## PbCdMn2F8 (Cmmm)
r2SCAN+U results
E above hull: 56 meV per atom
density ρ: 5.24 g cm⁻³
energy of formation including the spin-orbit interaction: -2.658 eV/atom

## C13H20BrNO2 (P-1)
r2SCAN+rVV10 results
E above hull: 165 meV per atom
crystal binding energy relative to isolated atoms: 4.50 eV/atom
density ρ: 1.50 g cm⁻³

## Na2WF7 (C2/c)
r2SCAN+U results
E above hull: 27 meV per atom
density ρ: 4.60 g cm⁻³

## AlPoAt (P21/c)
r2SCAN+rVV10 results
E above hull: 0.0 meV per atom
density ρ: 6.40 g cm⁻³
energy of formation including the spin-orbit interaction: -0.274 eV/atom

## VBrCl (P3m1)
r2SCAN+U+rVV10 results
E above hull: 10 meV per atom
density ρ: 3.91 g cm⁻³

## Pr(SO4)Cl (P21/c)
r²SCAN results
remark: 4f levels left out
E above hull: 0.0 meV per atom
density ρ: 4.24 g cm⁻³

## CuSc2(P2O7)2 (P21/c)
r²SCAN results
E above hull: 0.0 meV per atom
crystal binding energy relative to isolated atoms: 5.77 eV/atom
density ρ: 2.87 g cm⁻³

## CrGeSe3 (P21/m)
r2SCAN+rVV10 results
E above hull: 47 meV per atom
crystal binding energy relative to isolated atoms: 3.71 eV/atom
density ρ: 5.52 g cm⁻³

## SrAl2Ge2O8 (P-3)
r²SCAN results
E above hull: 12 meV per atom
crystal binding energy relative to isolated atoms: 5.70 eV/atom
density ρ: 3.63 g cm⁻³

## Mg2Mn3O8 (P63mc)
r2SCAN+U results
E above hull: 21 meV per atom
density ρ: 4.28 g cm⁻³

## KYb2F7 (Cmmm)
r²SCAN results
remark: One compound that might be among its lowest competing phases, KYbF4 (space group P3_2, with 108 atoms in its primitive cell), went uncalculated, so the energy above the hull may be too low
E above hull: 41 meV per atom

## ordered Rb1.5K0.5F3 (C2/m)
r²SCAN results
E above hull: 75 meV per atom
crystal binding energy relative to isolated atoms: 3.14 eV/atom
density ρ: 2.99 g cm⁻³

## CaWSbO6 (C2/c)
r2SCAN+U results
E above hull: 125 meV per atom
density ρ: 6.09 g cm⁻³

## (H3O)Nd(SO4)2 (P21/c)
r2SCAN+rVV10 results
remark: 4f levels left out
E above hull: 7 meV per atom
density ρ: 3.71 g cm⁻³

## benavidesite (Pb4MnSb6S14)
r²SCAN results
E above hull: 3 meV per atom
crystal binding energy relative to isolated atoms: 3.34 eV/atom
density ρ: 5.42 g cm⁻³
energy of formation including the spin-orbit interaction: -0.450 eV/atom
experimental value: density = 5.612 g/cm³ (monoclinic, calculated from X-ray cell)

## K3BrF6 (P21/c)
r²SCAN results
E above hull: 46 meV per atom
crystal binding energy relative to isolated atoms: 3.09 eV/atom
density ρ: 2.70 g cm⁻³